DFT results

Calculations on Zn2SnSe4 (space group No. 82) with r2SCAN+rVV10 yield a vibrational Helmholtz energy A_vib at 50 K of 26 meV per atom, a vibrational Helmholtz energy A_vib at 100 K of 21 meV per atom, a vibrational Helmholtz energy A_vib at 200 K of -1 meV per atom, a vibrational Helmholtz energy A_vib at 298 K of -35 meV per atom, a vibrational Helmholtz energy A_vib at 600 K of -183 meV per atom and a vibrational Helmholtz energy A_vib at 1000 K of -437 meV per atom.